Calculations on Ti3AlC2(0001) [P63/mmc] on ScS(100) [Fm-3m] with r2SCAN+rVV10 yield a work of separation of 2.52 J/m², a shortest distance across of 2.55 Å and a contact potential of 2.07 eV. With DFT-r2SCAN, we obtain for La2RhIrGa (space group #129) an interband ε2 (3 eV) of 14 and an interband ε2 (5 eV) of 6.9. Calculations on SnVO4 (space group #65) with DFT-HSE06 yield a computed band gap of 2.74 eV. Calculations on the 119Sn Mössbauer spectrum of BaAg5Sn2 (space group #71) with DFT-r2SCAN yield an isomer shift against CaSnO3 or SnO2 (Sn) of 1.99 mm/s, a quadrupole splitting (Sn) of 0.77 mm/s, a field gradient Vzz (Sn) of -9.32 ×10²¹ V/m² and a field gradient's asymmetry (Sn) of 0.03. Calculations on Y3Fe7B2 (space group #194) with DFT-r2SCAN yield a states at the Fermi level per eV per atom of its element (Y 4d) of 0.29, a states at the Fermi level per eV per atom of its element (Fe 3d) of 0.45 and a states at the Fermi level per eV per atom of its element (B 2p) of 0.23. With r2SCAN+rVV10, we obtain for C8H20AlNO (space group #2) an electron density of states mass of 1.4 m_e, an effective density of conduction states at 300 K of 4e+19 per cm³, a distance to the next conduction band of 0.37 eV, a hole mass of 11 m_e, a hole density of states mass of 11 m_e and an effective density of valence states at 300 K of 8.8e+20 per cm³. With rVV10, we obtain for H4SnNCl3 (space group #146) (remark: doubtful: it relaxed to a cell whose proportions differ from the given one's by over 8%) a lowest optical phonon at the zone centre (negative if imaginary) of 61.91 cm⁻¹. With r2SCAN+rVV10, we obtain for LaAu3(CN)6·3H2O (space group #193) an energy above hull of 268 meV/atom, a cohesive energy of 4.95 eV/atom, a density of 4.57 g/cm³ and a formation energy with spin-orbit coupling of -0.417 eV/atom. Calculations on C12H10MgO5S (space group C2/c) with r2SCAN+SOC yield a r2SCAN gap with the coupling of 3.46 eV. Calculations on YNi4Pt (space group Cmmm) with DFT-r2SCAN yield a field gradient Vzz (Y) of 5.98 ×10²¹ V/m² and a field gradient's asymmetry (Y) of 0.18. With r2SCAN+rVV10, we obtain for Rb2CuPS4 (space group #70) a mean electron effective mass of 1.80 m_e. Calculations on PbCl3F4 (space group #2) with r2SCAN+rVV10 yield a field gradient Vzz (Pb) of -28.2 ×10²¹ V/m² and a field gradient's asymmetry (Pb) of 0.25. With r2SCAN+rVV10, we obtain for KInTe2(100) [I4/mcm] on BaMg2P2(0001) [P-3m1] a work of separation of 0.358 J/m², a shortest distance across of 2.89 Å and an interface dipole of 0.0414 eV. Calculations on natisite-type lithium vanadyl silicate with r2SCAN+U shifted to the HSE06 gap yield a refractive index at long wavelengths of 1.79, an electronic permittivity of 3.21, a refractive index at 589 nm of 1.82, a birefringence at long wavelengths of 0.116, a birefringence at 589 nm of 0.123 and a Abbe number of 46. Calculations on Fe4Au (space group I4/m) with DFT-r2SCAN yield a resistivity times mean free path along worst axis of 9.93 ×10⁻¹⁶ Ω m² and a spin polarisation of current of 69 %. Calculations on a (110) film of CaHg (about 10 Å thick, with Zn for the outermost Hg) with DFT (LDA) yield a density of states within about 0.2 eV of the Fermi level of 0.798 states/eV per atom.